* Cs2U3WO12 [#12]: r2SCAN+U shifted to the HSE06 gap photon energy at which the direct absorption coefficient reaches 1 μm⁻¹ 2.91 eV, calculated E_onset − Eg 0.00 eV, photon energy at which the direct absorption coefficient reaches 10 μm⁻¹ 4.53 eV, linear absorption coefficient (direct transitions, 589 nm) 0.00 per μm, maximum theoretical PV efficiency for a 0.5-micrometer-thick absorber (direct absorption only) 0.6 %
* Rb3AgCr2O8 [#164]: r2SCAN shifted to the HSE06 gap photon energy at which the direct absorption coefficient reaches 1 μm⁻¹ 3.94 eV, calculated E_onset − Eg 0.04 eV, photon energy at which the direct absorption coefficient reaches 10 μm⁻¹ 4.00 eV, linear absorption coefficient (direct transitions, 589 nm) 0.00 per μm, maximum theoretical PV efficiency for a 0.5-micrometer-thick absorber (direct absorption only) 0.1 %
* NbSbO4 [#8]: r2SCAN shifted to the HSE06 gap photon energy at which the direct absorption coefficient reaches 1 μm⁻¹ 4.44 eV, calculated E_onset − Eg 0.86 eV, photon energy at which the direct absorption coefficient reaches 10 μm⁻¹ 4.50 eV, linear absorption coefficient (direct transitions, 589 nm) 0.00 per μm, maximum theoretical PV efficiency for a 0.5-micrometer-thick absorber (direct absorption only) 0.0 %
* C11H14N2OS [#2]: r2SCAN+rVV10 shifted to the HSE06 gap photon energy at which the direct absorption coefficient reaches 1 μm⁻¹ 4.30 eV, calculated E_onset − Eg 0.12 eV, photon energy at which the direct absorption coefficient reaches 10 μm⁻¹ 4.50 eV, linear absorption coefficient (direct transitions, 589 nm) 0.00 per μm, maximum theoretical PV efficiency for a 0.5-micrometer-thick absorber (direct absorption only) 0.0 %
* Sr4CaCr2O6S2 [#115]: r2SCAN shifted to the HSE06 gap photon energy at which the direct absorption coefficient reaches 1 μm⁻¹ 3.46 eV, calculated E_onset − Eg 0.16 eV, photon energy at which the direct absorption coefficient reaches 10 μm⁻¹ 5.15 eV, linear absorption coefficient (direct transitions, 589 nm) 0.00 per μm, maximum theoretical PV efficiency for a 0.5-micrometer-thick absorber (direct absorption only) 1.4 %
* TlHBr2 [#140]: r2SCAN+rVV10 shifted to the HSE06 gap photon energy at which the direct absorption coefficient reaches 1 μm⁻¹ 3.61 eV, calculated E_onset − Eg 0.86 eV, photon energy at which the direct absorption coefficient reaches 10 μm⁻¹ 4.38 eV, linear absorption coefficient (direct transitions, 589 nm) 0.00 per μm, maximum theoretical PV efficiency for a 0.5-micrometer-thick absorber (direct absorption only) 0.7 %
* magnesium germanium nitride [#122]: r2SCAN shifted to the HSE06 gap photon energy at which the direct absorption coefficient reaches 1 μm⁻¹ 4.03 eV, calculated E_onset − Eg 0.07 eV, photon energy at which the direct absorption coefficient reaches 10 μm⁻¹ 4.82 eV, linear absorption coefficient (direct transitions, 589 nm) 0.00 per μm, maximum theoretical PV efficiency for a 0.5-micrometer-thick absorber (direct absorption only) 0.0 %
* CuZnAs2O7 [#14]: r2SCAN shifted to the HSE06 gap photon energy at which the direct absorption coefficient reaches 1 μm⁻¹ 4.32 eV, calculated E_onset − Eg 0.10 eV, photon energy at which the direct absorption coefficient reaches 10 μm⁻¹ 4.58 eV, linear absorption coefficient (direct transitions, 589 nm) 0.00 per μm, maximum theoretical PV efficiency for a 0.5-micrometer-thick absorber (direct absorption only) 0.0 %
* NaBiWMoO8 [I-4]: r2SCAN shifted to the HSE06 gap photon energy at which the direct absorption coefficient reaches 1 μm⁻¹ 4.28 eV, calculated E_onset − Eg 0.54 eV, photon energy at which the direct absorption coefficient reaches 10 μm⁻¹ 4.28 eV, linear absorption coefficient (direct transitions, 589 nm) 0.00 per μm, maximum theoretical PV efficiency for a 0.5-micrometer-thick absorber (direct absorption only) 0.0 %
* 6H-strontium manganite: r2SCAN+U shifted to the HSE06 gap photon energy at which the direct absorption coefficient reaches 1 μm⁻¹ 3.23 eV, calculated E_onset − Eg 0.23 eV, photon energy at which the direct absorption coefficient reaches 10 μm⁻¹ 3.32 eV, linear absorption coefficient (direct transitions, 589 nm) 0.00 per μm, maximum theoretical PV efficiency for a 0.5-micrometer-thick absorber (direct absorption only) 2.6 %
* Ba2CaB6O12 [#148]: r2SCAN shifted to the HSE06 gap photon energy at which the direct absorption coefficient reaches 1 μm⁻¹ 7.32 eV, calculated E_onset − Eg 0.50 eV, photon energy at which the direct absorption coefficient reaches 10 μm⁻¹ 8.27 eV, linear absorption coefficient (direct transitions, 589 nm) 0.00 per μm, maximum theoretical PV efficiency for a 0.5-micrometer-thick absorber (direct absorption only) 0.0 %
* Fr2MnSe2 [#72]: r2SCAN+rVV10 shifted to the HSE06 gap photon energy at which the direct absorption coefficient reaches 1 μm⁻¹ 2.96 eV, calculated E_onset − Eg 0.29 eV, photon energy at which the direct absorption coefficient reaches 10 μm⁻¹ 3.58 eV, linear absorption coefficient (direct transitions, 589 nm) 0.00 per μm, maximum theoretical PV efficiency for a 0.5-micrometer-thick absorber (direct absorption only) 4.5 %